We ran LDA on ordered Hg0.2Cd0.8Te (R3m) and found that its unit cell volume (hexagonal axes, 30 atoms) is 1009 Å³ and its volume per atom is 33.63 Å³.